Calculated properties

| crystal | space group | functional | remark | volume of the conventional unit cell [Å³] | number of formula units Z | volume per atom [Å³] |
|---|---|---|---|---|---|---|
| monoclinic AsP3Te6 | Pm | r2SCAN+D3(BJ) | doubtful: the cells may differ in a second way, such as a distortion that only some of them made, so their differences needn't come from the stated change | 271.8 | 1 | 27.18 |